First-principles data

LiSiH3O3 (space group Pna21) by PBE+D3(BJ) => cell volume V (Z = 4) 323.5 Å³
Pb3In2Te3I2 (space group Cmcm) by r2SCAN => cell volume V 1474 Å³, number of atoms in the cell 40, volume per atom 36.84 Å³
MoW2Se4Te2 (space group P3m1) by rVV10 => cell volume V 212.4 Å³, number of atoms in the cell 9
Mg2HgS3 (space group Fdd2) by r2SCAN => cell volume V 2267 Å³, number of formula units Z 16, volume per atom 23.61 Å³
Nb4CdGaC2 (space group P-6m2) by PET-MAD-S 1.6 (machine-learned potential) => cell volume V 120.8 Å³, number of atoms in the cell 8
Ag3AsSe4 (space group I-42m) by r2SCAN+rVV10 => cell volume V (Z = 2) 410.4 Å³
C15 LaRh2 (space group Fd-3m) by HSE06+D3 => cell volume V 420.0 Å³, number of atoms in the cell 24, volume per atom 17.50 Å³
Zn3CoN (space group P4/mmm) by PBEsol => cell volume V (5 atoms) 61.47 Å³, volume per atom 12.29 Å³
CH7N7O4 (space group Pc) by HSE06+D3 => cell volume V (Z = 2) 347.5 Å³
ZnSiPAs (space group Cc) by PBEsol => cell volume V (Z = 4) 318.9 Å³
AlB5N6 (space group P-6m2) by r2SCAN+D3(BJ) => cell volume V 121.3 Å³, number of atoms in the cell 12
Cs2AuBr5 (space group P4/mmm) by r2SCAN+rVV10 => cell volume V 295.3 Å³, number of formula units Z 1, volume per atom 36.91 Å³
L10 FePt (space group P4/mmm) by PBEsol => cell volume V (Z = 1) 26.81 Å³, volume per atom 13.40 Å³
lithium manganese sulfide (LiMn2S4) (space group Fd-3m) by SevenNet-0 (machine-learned potential) => cell volume V (56 atoms) 957.0 Å³
intermetallic Zr2Co2Pd (space group Immm) by PET-OMat-S (machine-learned potential) => cell volume V (10 atoms) 160.9 Å³
Sc2HfIn (space group P4/mmm) by PBEsol => cell volume V (Z = 1) 87.93 Å³
zinc metaborate (space group C2) by r2SCAN+D4 => cell volume V (14 atoms) 134.3 Å³
intermetallic Mg2RhPd (space group Fm-3m) by PBEsol => cell volume V 239.2 Å³, number of formula units Z 4, volume per atom 14.95 Å³
Pb7Th3Si6O25 (space group P1) by r2SCAN => cell volume V 608.4 Å³, number of atoms in the cell 41, volume per atom 14.84 Å³
CrAl15Sb12As4 (space group R3m) by r2SCAN+rVV10 => cell volume V (hexagonal axes) 2635 Å³, number of atoms in the cell 96
YHfN2 (space group R-3m) by r2SCAN => cell volume V (hexagonal axes, Z = 3) 153.8 Å³, volume per atom 12.82 Å³
lanthanum monogermanide (space group Cmcm) by r2SCAN => cell volume V (Z = 8) 431.0 Å³, volume per atom 26.94 Å³
ω-tungsten diboride by LDA => cell volume V 106.7 Å³, number of formula units Z 4
magnesium zinc fluoride (Mg3ZnF8) (space group Immm) by PBEsol => cell volume V 266.2 Å³, number of formula units Z 2